Computed values

DFT (r2SCAN) run on Zr2Ta3C5 (I4/mmm), (001) surface, 11.3 Å film finished: surface energy = 1.65 J/m2